Calculations on Tb2Re3Si5 (space group P4/mnc) with DFT (r2SCAN) (remark: 4f levels left out) yield an energy above hull of 0.0 meV/atom, a states at Fermi level of 0.36 per eV per atom, an unenhanced Sommerfeld coefficient of 8.6 mJ/(mol K²), a density of 10.19 g/cm³ and a formation energy with spin-orbit coupling of -0.624 eV/atom. With DFT (r2SCAN), we obtain for PtIn7GeO8 (space group F-43m) an energy above hull of 27 meV/atom, a cohesive energy of 4.42 eV/atom, a states at Fermi level of 0.19 per eV per atom, an unenhanced Sommerfeld coefficient of 7.7 mJ/(mol K²), a density of 7.47 g/cm³ and a formation energy with spin-orbit coupling of -1.529 eV/atom.